DFT results

| Compound | Symmetry | System | Functional | Remark | Result | expt. |
|---|---|---|---|---|---|---|
| monoclinic Cs₂₀Li₂Cu₈TiNb₈MoTe₄₀ | C2 | - | DFT (r2SCAN) | - | ρ 4.65 g/cm3; signed distance to the hull of all other phases (positive above) 15 meV atom⁻¹; cohesive energy (E_coh) 3.37 eV atom⁻¹ | - |
| orthorhombic intermetallic Zr₂MnIn | Pmma | - | DFT (r2SCAN) | - | ρ 7.07 g/cm3 | - |
| orthorhombic barium niobium oxide (Ba₂Nb₂O₅) | Cmmm | - | DFT (r2SCAN) | - | ρ 6.50 g/cm3; signed distance to the hull of all other phases (positive above) 117 meV atom⁻¹; cohesive energy (E_coh) 6.25 eV atom⁻¹; density of states at the Fermi energy 0.26 per eV per atom | - |
| cubic intermetallic V₃Mo | Fm-3m | - | DFT (r2SCAN) | - | ρ 7.42 g/cm3 | - |
| Cu | Fm-3m | - | DFT (PBEsol) | - | ρ 9.290 g/cm3; average distance from each atom to its closest neighbor 2.523 angstrom; a-axis length 3.568 angstrom; mean bond length between the Cu site and its 12 nearest neighbours 2.523 angstrom | density = 8.93 g/cm³ (fcc), a = 3.61 Å (cubic) |
| non-crystalline Te₄₄Se₃₂Ge₂₄ | - | - | r2SCAN+rVV10 | a learned potential made the glass | mass density 4.914 g/cm3; elastic modulus (E) 17.751 GPa; CN_avg 2.547; bond length (mean) 2.551 angstrom; ΔE_form -0.049 eV atom⁻¹ | - |
| Bi2Mg4Al8Te13 | I-4 | - | r2SCAN+rVV10 | - | ρ 4.56 g/cm3; signed distance to the hull of all other phases (positive above) 10 meV atom⁻¹; cohesive energy (E_coh) 3.37 eV atom⁻¹ | - |
| orthorhombic nickel silicide (NiSi₃) | Cmcm | no spin | DFT (r2SCAN) | - | ρ 3.78 g/cm3; cohesive energy (E_coh) 4.83 eV atom⁻¹; density of states at the Fermi energy 0.218 per eV per atom | - |
| non-crystalline ZnO-SnO₂-GeO₂ (molar ratio 39:33:28) | - | - | r2SCAN+rVV10 | a learned potential made the glass | mass density 5.633 g/cm3; elastic modulus (E) 94.383 GPa; average cation coordination number 4.874; bond length (mean) 1.973 angstrom; ΔE_form -1.696 eV atom⁻¹ | - |
| AlMoN2 | Pmma | - | DFT (r2SCAN) | - | ρ 6.644 g/cm3; average distance from each atom to its closest neighbor 2.061 angstrom; a-axis length 5.045 angstrom; b 2.797 angstrom; c-axis lattice parameter 5.347 angstrom; mean bond length between the Al site and its 6 nearest neighbours 2.035 angstrom | - |
| tetragonal intermetallic V₃Zn₂ | I4/mmm | - | DFT (r2SCAN) | - | ρ 6.87 g/cm3; signed distance to the hull of all other phases (positive above) -11 meV atom⁻¹; cohesive energy (E_coh) 3.48 eV atom⁻¹; density of states at the Fermi energy 0.64 per eV per atom | - |
| Ta2FeCu | P4/mmm | - | DFT (r2SCAN) | - | ρ 13.66 g/cm3; average distance from each atom to its closest neighbor 2.659 angstrom; a-axis length 3.095 angstrom; c-axis lattice parameter 6.106 angstrom; mean bond length between the Ta site and its 14 nearest neighbours 2.845 angstrom | - |